DFT results

When K2OP2Sc2 (space group I4/mmm) is calculated with HSE06, the computed Eg is 0.6 eV.
We ran TPSS on AlCGaY2 (space group P4/mmm) and found that its computed Eg is 0.0 eV.